DFT results

Calculations on LaY2Cu6 (P6/mmm) with DFT (r2SCAN) yield a DOS at EF of 0.68 per eV per atom.

With DFT (r2SCAN), we obtain for La3Cu2Ga9 (Immm) a DOS at EF of 0.43 per eV per atom.

With DFT (r2SCAN), we obtain for zirconium disilicide (ZrSi2) (Pnma) a DOS at EF of 0.13 per eV per atom.

With DFT (r2SCAN), we obtain for Ti8PtAu3 (P4/mmm) a DOS at EF of 0.43 per eV per atom.

With DFT (r2SCAN), we obtain for Mg3AuBi (P21/m) a DOS at EF of 0.31 per eV per atom.

With DFT (r2SCAN), we obtain for Ta6FeGa2 (P-62m) a DOS at EF of 0.45 per eV per atom.

Calculations on Ba8RhAu2Sn (P2/m) with DFT (r2SCAN) yield a DOS at EF of 0.85 per eV per atom.

With DFT (r2SCAN), we obtain for LaAg2Zn3 (Cmcm) a DOS at EF of 0.54 per eV per atom.

With r2SCAN+rVV10, we obtain for Ca2LaInN (P4/mmm) a DOS at EF of 0.67 per eV per atom.

With DFT (r2SCAN), we obtain for SrPt3Al2 (P6/mmm) a DOS at EF of 0.22 per eV per atom.

With DFT (r2SCAN), we obtain for Ag7Au2Al2 (C2/m) a DOS at EF of 0.26 per eV per atom.

With DFT (r2SCAN), we obtain for Sc2Zr2BiAs (I4mm) a DOS at EF of 1.00 per eV per atom.

Calculations on Ni7Ir (Fm-3m) with DFT (r2SCAN) yield a DOS at EF of 1.27 per eV per atom.

With DFT (r2SCAN), we obtain for Eu2Co2GeC (Immm) a DOS at EF of 0.74 per eV per atom.

With DFT (r2SCAN), we obtain for Y3Ir8B6 (Fmmm) a DOS at EF of 0.16 per eV per atom.

Calculations on TiMo3 (P21/m) with DFT (r2SCAN) yield a DOS at EF of 0.58 per eV per atom.

Calculations on Sr2Ca2In2N (I41/amd) with DFT (r2SCAN) yield a DOS at EF of 0.42 per eV per atom.

With DFT (r2SCAN), we obtain for Sr3Cu2Ag4 (C2/m) a DOS at EF of 0.35 per eV per atom.

Calculations on cerium ditelluride (CeTe2) (P4/nmm) with r2SCAN+rVV10 yield a DOS at EF of 0.22 per eV per atom.

Calculations on La2RuZn6 (C2/m) with DFT (r2SCAN) yield a DOS at EF of 0.37 per eV per atom.

With DFT (r2SCAN), we obtain for MgHf3Ru4 (P4/mmm) a DOS at EF of 0.41 per eV per atom.

With DFT (r2SCAN), we obtain for ZrAuZn3 (P21/m) a DOS at EF of 0.32 per eV per atom.

With DFT (r2SCAN), we obtain for CaYCu4Si4 (P4/mmm) a DOS at EF of 0.24 per eV per atom.

With DFT (r2SCAN), we obtain for Sc3AgGa2 (P4/mmm) a DOS at EF of 0.70 per eV per atom.

Calculations on Sc2CoNi3 (R-3m) with DFT (r2SCAN) yield a DOS at EF of 0.60 per eV per atom.

Calculations on Cu6AlSn (Pmm2) with DFT (r2SCAN) yield a DOS at EF of 0.28 per eV per atom.

With DFT (r2SCAN), we obtain for ScIrGa (Pnma) a DOS at EF of 0.50 per eV per atom.

Calculations on AgZn2Ga (R3m) with DFT (r2SCAN) yield a DOS at EF of 0.28 per eV per atom.

Calculations on SrMgSn (P-62m) with DFT (r2SCAN) yield a DOS at EF of 0.016 per eV per atom.

With DFT (r2SCAN), we obtain for La5Cu2Ag5 (C2/m) a DOS at EF of 0.76 per eV per atom.

With DFT (r2SCAN), we obtain for Zr3TiN (Pm-3m) a DOS at EF of 0.58 per eV per atom.

With DFT (r2SCAN), we obtain for TaMoCo (Ima2) a DOS at EF of 1.00 per eV per atom.